Simulation summary

| Crystal | Space group | Method | Result |
|---|---|---|---|
| YCuGa2 intermetallic | Cmcm | DFT-r2SCAN | shear modulus 45.5 GPa; elastic modulus 118 GPa; Poisson's coefficient ν 0.29; density ρ 6.64 g/cm³; bulk modulus −V(∂P/∂V) 94.4 GPa; Ranganathan–Ostoja-Starzewski anisotropy index 1.1 |
| potassium silver phosphide (K2AgP) | Cmcm | DFT-r2SCAN | shear modulus 13 GPa; elastic modulus 33 GPa |
| Sc3Os2Tl intermetallic | P4/mmm | DFT-r2SCAN | shear modulus 60 GPa; elastic modulus 154 GPa |
| EuIr4B4 | P42/n | DFT-r2SCAN | shear modulus 81.3 GPa; elastic modulus 219 GPa; Poisson's coefficient ν 0.35; density ρ 13.8 g/cm³; bulk modulus −V(∂P/∂V) 234 GPa; Ranganathan–Ostoja-Starzewski anisotropy index 0.41 |
| vanadium iridium germanide (V6IrGe) | Pm-3 | DFT-r2SCAN | shear modulus 108 GPa; elastic modulus 280 GPa |
| Pd4Pt4Ga intermetallic | I4/mmm | DFT-r2SCAN | shear modulus 57.2 GPa; elastic modulus 158 GPa; Poisson's coefficient ν 0.38; density ρ 15.8 g/cm³; bulk modulus −V(∂P/∂V) 221 GPa; Ranganathan–Ostoja-Starzewski anisotropy index 1.0 |
| Ti2Co3RhIn2 intermetallic | P4/nmm | DFT-PBEsol | shear modulus 75 GPa; elastic modulus 197 GPa |
| samarium rhodium germanide (Sm2RhGe2) | C2/m | DFT-r2SCAN | shear modulus 49 GPa; elastic modulus 126 GPa |
| OSr2Te | P4/nmm | r²SCAN+rVV10 | shear modulus 21.2 GPa; elastic modulus 55.7 GPa; Poisson's coefficient ν 0.31; density ρ 4.94 g/cm³; bulk modulus −V(∂P/∂V) 49.1 GPa; Ranganathan–Ostoja-Starzewski anisotropy index 4.2 |
| lanthanum yttrium indium oxide (La2YInO) | P4/mmm | r²SCAN+rVV10 | shear modulus 41.5 GPa; elastic modulus 105 GPa; Poisson's coefficient ν 0.27; density ρ 6.72 g/cm³; bulk modulus −V(∂P/∂V) 75.3 GPa; Ranganathan–Ostoja-Starzewski anisotropy index 0.50 |
| sodium palladium antimonide (Na2Pd2Sb) | C2/c | DFT-r2SCAN | shear modulus 20 GPa; elastic modulus 52 GPa |
| Sc2TiIr5B2 | P4/mbm | DFT-r2SCAN | shear modulus 134 GPa; elastic modulus 341 GPa |